Q: What does DFT-HSE06 give for Rb2CaMnI6 (rubidium calcium manganese iodide) (space group R-3)?
A: The calculated least direct gap is 4.21 eV and the calculated band gap with spin-orbit coupling is 4.01 eV.